crystal & symmetry & theory & remark & result \\
\hline
Co4V2SiGe3 & Amm2 & DFT-HSE06 & doubtful: the cell isn't fully relaxed & unit cell volume 288.0 Å³; number of formula units Z 2; volume per atom 14.40 Å³ \\
KNCO & R3m & DFT-PBEsol & - & unit cell volume (hexagonal axes) 237.0 Å³; number of formula units Z 3 \\
RbMnTiO4 & P21/m & r²SCAN+U+rVV10 & - & unit cell volume 191.7 Å³; number of atoms in the cell 14 \\
rhombohedral GaZnAsS & R3m, no. 160 & DFT-PBEsol & - & unit cell volume (hexagonal axes) 252.3 Å³; number of atoms in the cell 12; volume per atom 21.03 Å³ \\
monoclinic NbKO2 & Cm, no. 8 & DFT-r2SCAN & - & unit cell volume 316.3 Å³; number of atoms in the cell 24; volume per atom 13.18 Å³ \\
orthorhombic Mo2BiCsO8 & Pccm, no. 49 & DFT-r2SCAN & - & unit cell volume (Z = 2) 404.4 Å³ \\
CsCa4Hg2TlC16 & P-3m1 & r²SCAN+rVV10 & - & unit cell volume (Z = 1) 388.1 Å³ \\
hexagonal SnCs3Cl & P6_3/mmc, no. 194 & DFT-PBE & - & unit cell volume (Z = 2) 544.5 Å³ \\
tetragonal Pb4TiZr4Sc & P4/m, no. 83 & r²SCAN+SOC & - & unit cell volume 234.1 Å³; number of atoms in the cell 10; volume per atom 23.41 Å³ \\
monoclinic NaCrCO7S & P2_1, no. 4 & r²SCAN+U & - & unit cell volume (22 atoms) 277.6 Å³; volume per atom 12.62 Å³ \\
trigonal Al2YbSi2 & P-3m1, no. 164 & PET-OMat-S (machine-learned potential) & doubtful: it relaxed to a cell whose proportions differ from the given one's by over 8% & unit cell volume (5 atoms) 98.17 Å³ \\
monoclinic Sn3HfO8 & C2/m, no. 12 & DFT-PBEsol & - & unit cell volume (24 atoms) 294.4 Å³ \\